Q: What does PBEsol give for CoNi3Al4 (Im-3m)?
A: The heat of formation is -0.65 eV/atom.

Q: What does r²SCAN give for VRuAs (P-62m)?
A: The cell volume per atom is 14.6 Å3/atom.

Task: estimate the r2SCAN+rVV10 result for Fe3Co5 (P-4m2, #115).
Answer: mass per unit volume 8.59 g/cc, E_compound − E_competing phases 72 meV atom⁻¹, cohesion energy 5.06 eV/atom and D(EF) 0.74 per eV per atom

Q: What does r2SCAN, for the best-conducting or the mean polarisation give for Li2AuSb (F-43m, #216)?
A: The lowest plasmon energy for the most conductive or the average polarisation is 13.14 eV.